r2SCAN run on MnPd4Pt4 (space group I4/mmm) finished: PDOS(EF) of manganese 3d orbitals per eV per atom of Mn = 0.28, PDOS(EF) of palladium 4d orbitals per eV per atom of Pd = 0.87, PDOS(EF) of platinum 5d orbitals per eV per atom of Pt = 1.12
r2SCAN run on La2RuAuN (space group P4/mmm) finished: PDOS(EF) of lanthanum 5d orbitals per eV per atom of La = 0.45, PDOS(EF) of lanthanum 4f orbitals per eV per atom of La = 0.072, PDOS(EF) of ruthenium 4d orbitals per eV per atom of Ru = 0.42, PDOS(EF) of gold 5d orbitals per eV per atom of Au = 0.053, PDOS(EF) of nitrogen 2p orbitals per eV per atom of N = 0.079
r2SCAN run on Y2Co2Ge3 (space group Cmcm) finished: PDOS(EF) of yttrium 4d orbitals per eV per atom of Y = 0.35, PDOS(EF) of cobalt 3d orbitals per eV per atom of Co = 0.40, PDOS(EF) of germanium 4s orbitals per eV per atom of Ge = 0.010, PDOS(EF) of germanium 4p orbitals per eV per atom of Ge = 0.12
r2SCAN run on Cr6GaAs (space group R-3) finished: PDOS(EF) of chromium 3d orbitals per eV per atom of Cr = 0.20, PDOS(EF) of gallium 4s orbitals per eV per atom of Ga = 0.029, PDOS(EF) of gallium 4p orbitals per eV per atom of Ga = 0.16, PDOS(EF) of arsenic 4s orbitals per eV per atom of As = 0.023, PDOS(EF) of arsenic 4p orbitals per eV per atom of As = 0.095
r2SCAN run on Ba7Cu3 (space group P6_3mc) finished: PDOS(EF) of barium 5d orbitals per eV per atom of Ba = 1.00, PDOS(EF) of copper 3d orbitals per eV per atom of Cu = 0.043
r2SCAN run on Sc3Ir2 (space group P-3m1) finished: PDOS(EF) of scandium 3d orbitals per eV per atom of Sc = 0.78, PDOS(EF) of iridium 5d orbitals per eV per atom of Ir = 0.11
r2SCAN run on Li3Tl2 (space group R-3m) finished: PDOS(EF) of thallium 6s orbitals per eV per atom of Tl = 0.053, PDOS(EF) of thallium 6p orbitals per eV per atom of Tl = 0.44
r²SCAN+U run on Ca3CeTi4O12 (space group Pm) finished: PDOS(EF) of calcium 3d orbitals per eV per atom of Ca = 0.013, PDOS(EF) of cerium 5d orbitals per eV per atom of Ce = 0.025, PDOS(EF) of cerium 4f orbitals per eV per atom of Ce = 0.032, PDOS(EF) of titanium 3d orbitals per eV per atom of Ti = 0.68, PDOS(EF) of oxygen 2p orbitals per eV per atom of O = 0.020
r2SCAN run on Mg4RhAu (space group C2/m) finished: PDOS(EF) of rhodium 4d orbitals per eV per atom of Rh = 0.41, PDOS(EF) of gold 5d orbitals per eV per atom of Au = 0.052
r2SCAN run on Sr3Ni4Ge4 (space group I-43m) finished: PDOS(EF) of strontium 4d orbitals per eV per atom of Sr = 0.27, PDOS(EF) of nickel 3d orbitals per eV per atom of Ni = 0.46, PDOS(EF) of germanium 4s orbitals per eV per atom of Ge = 0.017, PDOS(EF) of germanium 4p orbitals per eV per atom of Ge = 0.34
r2SCAN run on CoB (space group Pnma) finished: PDOS(EF) of cobalt 3d orbitals per eV per atom of Co = 0.20, PDOS(EF) of boron 2p orbitals per eV per atom of B = 0.026
r2SCAN run on Ag2Nb3TeSe6 (space group Amm2) finished: PDOS(EF) of silver 4d orbitals per eV per atom of Ag = 0.033, PDOS(EF) of niobium 4d orbitals per eV per atom of Nb = 1.00, PDOS(EF) of tellurium 5s orbitals per eV per atom of Te = 0.037, PDOS(EF) of tellurium 5p orbitals per eV per atom of Te = 0.21, PDOS(EF) of selenium 4p orbitals per eV per atom of Se = 0.12